Compound, Space group, System, Theory, Remark, Result
MgAl2O4 spinel, Fd-3m, -4.5% biaxial strain in the (001) plane, PBEsol, -, "energy relative to the unstrained cell 33.71 meV/atom; mean in-plane stress, positive in tension -13.06 GPa"
γ-BLiO2, -, "+1.5% (001) biaxial strain, out-of-plane dimension fixed", PBEsol, -, "energy relative to the unstrained cell 3.478 meV/atom; mean in-plane stress, positive in tension 5.196 GPa"
CuMnCrO4, Imma, -, HSE06, -, band gap by HSE06 0.26 eV
Zn2SSe, P3m1, "+1.6% biaxial strain in the (0001) plane, other dimensions held", PBEsol, without LO-TO splitting, top optical phonon 293 cm-1